{"formula": "tetragonal La₂Rh₄IrSb₃ (lanthanum rhodium iridium antimonide)", "sg": "P4̄m2", "xc": "r2SCAN meta-GGA", "ΔE_hull [meV per atom]": 71, "atomization energy per atom [eV/atom]": 5.21, "density of states at the Fermi energy [per eV per atom]": 0.82, "γ_band [mJ/(mol K²)]": 19.3, "ρ_calc [g/cm³]": 9.84, "DFT+SOC formation energy [eV/atom]": -0.777}
{"formula": "monoclinic intermetallic Ba₂GaSn₄", "sg": "P2₁/m", "xc": "r2SCAN meta-GGA", "ΔE_hull [meV per atom]": 89, "atomization energy per atom [eV/atom]": 3.37, "density of states at the Fermi energy [per eV per atom]": 0.27, "γ_band [mJ/(mol K²)]": 4.48, "ρ_calc [g/cm³]": 5.63, "DFT+SOC formation energy [eV/atom]": -0.526}
{"formula": "cubic intermetallic RhZn(1 1 0) surface", "sg": "Pm3̄m", "case": "film 14.7 angstroms in thickness", "xc": "PBEsol+DMFT", "γ [mJ/(mol K²)]": 3.492}
{"formula": "hexagonal Ti₄ZnInC₂ (titanium zinc indium carbide)", "sg": "P6̄m2", "xc": "r2SCAN meta-GGA", "ΔE_hull [meV per atom]": 39, "atomization energy per atom [eV/atom]": 5.43, "density of states at the Fermi energy [per eV per atom]": 0.48, "γ_band [mJ/(mol K²)]": 9.04, "ρ_calc [g/cm³]": 5.72}
{"formula": "Co2Pt8ZnCd", "sg": "I4/mmm", "case": "at 15 GPa", "xc": "PBEsol+DMFT", "γ [mJ/(mol K²)]": 122.9}
{"formula": "Ca2GaSbO6", "sg": "P21/c", "xc": "r2SCAN meta-GGA", "isochoric heat capacity CV at T = 50 K [J/(mol K)]": 20, "isochoric heat capacity CV at T = 100 K [J/(mol K)]": 75, "isochoric heat capacity CV at T = 200 K [J/(mol K)]": 154, "isochoric heat capacity CV at T = 298 K [J/(mol K)]": 193, "isochoric heat capacity CV at T = 600 K [J/(mol K)]": 232, "isochoric heat capacity CV at T = 1000 K [J/(mol K)]": 243}
{"formula": "(ZrO₂)₀.₅₆(HfO₂)₀.₄₄ glass", "xc": "r2SCAN+rVV10", "remark": "a learned potential made the glass", "lattice vibrational entropy at 300 K [k_B per atom]": 2.33, "zero-point vibrational energy [meV per atom]": 67.9}
{"formula": "tetragonal SmPt₃B (samarium platinum boride)", "sg": "P4mm", "xc": "r2SCAN meta-GGA", "remark": "4f levels left out", "ΔE_hull [meV per atom]": 0.0, "density of states at the Fermi energy [per eV per atom]": 0.13, "γ_band [mJ/(mol K²)]": 1.55, "ρ_calc [g/cm³]": 15.36, "DFT+SOC formation energy [eV/atom]": -0.959}